| Formula | Symmetry | Theory | Result |
|---|---|---|---|
| CaAuSb | R3m | r2SCAN+rVV10 | volume of the unit cell (hexagonal axes, Z = 6) 461.2 Å³ |
| MgTi<sub>3</sub>O<sub>7</sub> | P-1 | DFT-r2SCAN | unit-cell volume (Z = 2) 229.2 Å³; volume per atom 10.42 Å³ |
| TaRuAl | Cmcm | DFT-HSE06 | conventional cell volume 186.8 Å³; number of formula units Z 4 |
| BaIn2Te4 | Cccm | DFT-r2SCAN | volume of the unit cell (Z = 4) 1093 Å³ |
| Y<sub>3</sub>In<sub>2</sub>Al<sub>3</sub>N<sub>8</sub> | Cm | PET-OMAD-S (machine-learned potential) | conventional cell volume 374.1 Å³; number of formula units Z 2 |
| Cs<sub>6</sub>PdAu<sub>2</sub> | P-31m | r2SCAN+rVV10 | unit cell volume (Z = 1) 586.5 Å³ |
| PrNi<sub>6</sub>Ge<sub>6</sub> | P6/mmm | DFT-PBE | unit cell volume (13 atoms) 187.6 Å³; volume per atom 14.43 Å³ |
| ordered GeS<sub>0.5</sub>Te<sub>0.5</sub> | Cm | DFT (LDA) | cell volume V 178.3 Å³; number of atoms in the cell 8 |
| CsHg<sub>2</sub>InTe<sub>4</sub> | I222 | DFT-r2SCAN | cell volume V (16 atoms) 671.0 Å³; volume per atom 41.94 Å³ |
| Ni<sub>2</sub>MnF<sub>6</sub> | P4<sub>2</sub>/mnm | PBE+U | volume of the unit cell 225.2 Å³; number of formula units Z 2 |
| Li4ZnSe3 | Cc | DFT-r2SCAN | volume of the unit cell (Z = 4) 635.2 Å³ |
| CeIr5 | P6/mmm | DFT-PBE | unit cell volume (Z = 1) 106.0 Å³; volume per atom 17.66 Å³ |